Crystal	Symmetry	System	Functional	Heat of solution of Ho [eV]	Heat of solution of Ho at saturation [eV]	Change of volume by one atom of Ho [Å³]
HfTi2N4	Cmcm	dilute Ho solute	r2SCAN	-3.16	1.29	4.4